First-principles data

Hf₃Se₄ (C2/m, #12), (010) slab, t_film = 8.9 Å / r²SCAN / E_vac − EF 3.92 eV
AlScP₂ (I4₁/amd, #141) / r²SCAN+rVV10 / magnetic moment per atom 0.00 μB/atom
MoSr₄O₆ (C2/c, #15) / r²SCAN+U / max. phonon frequency 610 cm-1 / average phonon frequency 269 cm-1 / θD (from mean phonon frequency) 517 K / width of the largest phonon bandgap 24 cm-1 / zero-point vibrational energy 50.1 meV per atom / cV(298 K) 0.430 J g⁻¹ K⁻¹
TiNiY₂O₆ (P2₁/c, #14), T = 300 K / r²SCAN+U / phonon frequency below which 50% of the heat is carried for a grain size of 100 nm 85 cm-1 / phonon frequency below which 90% of the heat is carried for a grain size of 100 nm 259 cm-1
ordered Cd₀.₂₅Zn₀.₇₅Se (P-43m, #215) / r²SCAN / BTE-calculated LTC along the a axis at 300 K using r2SCAN 8.34 W/(m·K) / lattice thermal conductivity along the b axis at 300 K (BTE, r2SCAN) 8.34 W/(m·K) / lattice thermal conductivity along the c axis at 300 K (BTE, r2SCAN) 8.34 W/(m·K) / phonon mean free path at 50% cumulative lattice thermal conductivity at 300 K (BTE, r2SCAN) 118.8 nm / lattice contribution to the thermal conductivity at 300 K (directional average, single isotope per element, r2SCAN + BTE) 8.57 W/(m·K) / four-phonon contribution to the total scattering rate of heat-carrying phonons at 300 K (BTE, r2SCAN) 15.4 %
Lu₃LaTe₄F₄ (Imm2, #44) / GGA-PBEsol (remark: doubtful) / average high-frequency dielectric constant 9.030 / mean long-wavelength refractive index 3.005
WO₅Te (Cc, #9) / r²SCAN / C44 46.5 GPa / C55 38.1 GPa / C66 23.6 GPa / C15 -1.3 GPa / C25 -10.3 GPa / C35 -11.2 GPa
AlIr₃Zr₂Ge (R3m, #160), (01-18) slab / GGA-PBEsol (remark: may be polar) / surface energy 2.03 J m⁻²
Rb2NaGaSb2 (Ibam) / HSE / calculated direct band gap 1.36 eV / calculated energy gap including spin-orbit interaction 1.11 eV / calculated SOC-corrected minimum direct gap 1.19 eV
CdAg₃Na₃Br₈ (R-3m, #166) / r²SCAN+SOC / valence-band spin-splitting energy 0.00 meV / linear-in-k valence-band spin-splitting parameter 0.00 eV Å / SOC-induced conduction-band spin splitting 0.00 meV / spin-splitting coefficient α for conduction electrons 0.00 eV Å
Ti₅Te₄ (I4/m, #87), (310) slab, outermost layer Te, subsurface Ti, Te and Ti / r²SCAN / E_vac − EF 4.03 eV
IrRuS₄ (P2₁/c, #14) / r²SCAN / magnetic moment per atom 0.06 μB/atom
α-PbO2-type CaCl₂ / r²SCAN (remark: doubtful: two programs disagree under PBEsol) / αV/3 (300 K) 12.95 ×10⁻⁶ K⁻¹ [measured: CaCl2 (Pnnm): linear thermal expansion coefficient = 22.3 10⁻⁶/K (300 to 463 K)]
NiPS₄ (C2/m, #12) / r²SCAN+rVV10 / calculated Eg (insulating spin channel) 0.84 eV
cubic YOF (F-43m) / PBE0 / magnetic moment per atom 0.00 μB/atom
TiGeMoO₆ (P-31c, #163) / r²SCAN+U / average electron effective mass 3.40 m0